Laboratory data

Researchers measured NpFe2 (C15 Laves (MgCu2 type), Fd-3m, Z = 8) and found that its volume of the unit cell is 364 Å³, or 15.17 Å³ per atom.
Researchers measured AuCd3 (Cu3P type, P63cm, 24 atoms per cell, X-ray diffraction) and found that its volume of the unit cell is 489.2 Å³, or 20.38 Å³ per atom.